Task: estimate the PBEsol+DMFT at 600 K result for BaRuF5 (barium ruthenium fluoride) (P21/c).
Answer: proportion of the DMFT states at the poorer bandgap edge belonging to one kind of magnetic ion 88 %